| compound | space group | system | method | result |
|---|---|---|---|---|
| Ga2CoTi6 | P-62m | - | r2SCAN meta-GGA | distance to the convex hull 22 meV per atom; cohesive energy per atom 4.65 eV/atom; N(E_F) 1.06 per eV per atom; unrenormalized Sommerfeld coefficient γ_0 22.59 mJ/(mol K²); density ρ 5.65 g/cc |
| NiCsF3 | Pm-3m | - | harmonic phonons (r2SCAN, with PBEsol+U's Born charges) | r2SCAN ratio of the top to the bottom of the first phonon gap (1 if gapless) 1; r2SCAN-calculated energy of zero-point motion 39.4 meV per atom; r2SCAN phonon entropy S_ph(298 K) 140.5 J/(mol K); harmonic heat capacity at 298 K by r2SCAN 113.0 J/(mol K); octahedral tilt mode frequency (r2SCAN, negative if imaginary) 196 cm^-1 |
| Sr5Au2Sn | I4/mcm | - | r2SCAN meta-GGA | distance to the convex hull 21 meV per atom; cohesive energy per atom 3.08 eV/atom; N(E_F) 0.62 per eV per atom; unrenormalized Sommerfeld coefficient γ_0 11.68 mJ/(mol K²); density ρ 5.68 g/cc; formation energy per atom including spin-orbit coupling -0.701 eV/atom |
| NH4Al(CO3)(OH)2 | Pnma | - | r2SCAN+rVV10 | S_vib(50 K) 7 J/(mol K); S_vib(100 K) 29 J/(mol K); S_vib(200 K) 85 J/(mol K); S_vib(298 K) 139 J/(mol K); S_vib(600 K) 276 J/(mol K); S_vib(1000 K) 406 J/(mol K) |
| Cr2Au2O7 | C2/m | - | PBEsol+DMFT | Sommerfeld coefficient γ 17.91 mJ/(mol K²) |
| YPSe2S2 | P-1 | - | r2SCAN+rVV10 | S_vib(50 K) 25.2 J/(mol K); S_vib(100 K) 67.8 J/(mol K); S_vib(200 K) 138.6 J/(mol K); S_vib(298 K) 189.0 J/(mol K); S_vib(600 K) 286.8 J/(mol K); S_vib(1000 K) 361.8 J/(mol K) |
| AuRbF4 | I4/mcm | - | r2SCAN meta-GGA | isochoric molar heat capacity at 50 K 52.8 J/(mol K); isochoric molar heat capacity at 100 K 84.6 J/(mol K); isochoric molar heat capacity at 200 K 114.6 J/(mol K); isochoric molar heat capacity at 298 K 129.0 J/(mol K); isochoric molar heat capacity at 600 K 143.4 J/(mol K); isochoric molar heat capacity at 1000 K 147.6 J/(mol K) |
| TaMo2 | P4/mmm | - | r2SCAN meta-GGA | distance to the convex hull 19 meV per atom; cohesive energy per atom 6.57 eV/atom; N(E_F) 0.44 per eV per atom; unrenormalized Sommerfeld coefficient γ_0 3.09 mJ/(mol K²); density ρ 12.66 g/cc; formation energy per atom including spin-orbit coupling -0.170 eV/atom |
| CdHgOSe | Pca21 | - | r2SCAN meta-GGA | distance to the convex hull 127 meV per atom; cohesive energy per atom 2.36 eV/atom; N(E_F) 0.009 per eV per atom; unrenormalized Sommerfeld coefficient γ_0 0.08 mJ/(mol K²); density ρ 7.89 g/cc; formation energy per atom including spin-orbit coupling -0.635 eV/atom |
| Pd2Co | C2/m | - | PBEsol+DMFT | Sommerfeld coefficient γ 104.82 mJ/(mol K²) |
| Sm3Li4Ge4 | Immm | - | r2SCAN meta-GGA | distance to the convex hull 0.0 meV per atom; N(E_F) 0.23 per eV per atom; unrenormalized Sommerfeld coefficient γ_0 5.9 mJ/(mol K²); density ρ 5.93 g/cc |
| Ga2Te5 | C2/m | - | r2SCAN+rVV10 | S_vib(50 K) 60.2 J/(mol K); S_vib(100 K) 137.9 J/(mol K); S_vib(200 K) 243.6 J/(mol K); S_vib(298 K) 310.1 J/(mol K); S_vib(600 K) 429.8 J/(mol K); S_vib(1000 K) 518.7 J/(mol K) |
| NbTi3Ge2C2 | P3m1 | - | r2SCAN meta-GGA | distance to the convex hull 19 meV per atom; cohesive energy per atom 6.25 eV/atom; N(E_F) 0.46 per eV per atom; unrenormalized Sommerfeld coefficient γ_0 8.64 mJ/(mol K²); density ρ 6.23 g/cc |
| RhCo2W | Ama2 | - | r2SCAN meta-GGA | distance to the convex hull 95 meV per atom; cohesive energy per atom 5.72 eV/atom; N(E_F) 0.57 per eV per atom; unrenormalized Sommerfeld coefficient γ_0 5.40 mJ/(mol K²); density ρ 13.41 g/cc; formation energy per atom including spin-orbit coupling 0.002 eV/atom |
| GaZn3Nd4 | R-3m | - | r2SCAN, harmonic | r2SCAN phonon entropy S_ph(298 K) 379.2 J/(mol K); highest Γ-point phonon frequency without LO-TO splitting (r2SCAN) 131 cm^-1; r²SCAN minimum phonon frequency (negative if imaginary, otherwise set to 0) 0 cm^-1; minimum optical phonon frequency at q = 0 (r2SCAN, imaginary given as negative) 66 cm^-1; ⟨ω_ph⟩ (r2SCAN) 92 cm^-1; r2SCAN-calculated energy of zero-point motion 17.1 meV per atom |
| Sc5Sb4S | I4/mmm | temperature: 300 | self-consistent phonons (a learned potential corrected by r2SCAN, on DFT's structure as the potential relaxed it when warm) | SCPH phonon entropy S_ph(300 K) from an ML potential with an r²SCAN correction 352 J/(mol K); minimum T with no imaginary phonon modes (SCPH + r²SCAN-corrected MLIP) 0.0 K; degree of anharmonicity σ at room temperature from SCPH with a machine-learned potential corrected to r2SCAN, neglecting zero-point vibrations 0.24 |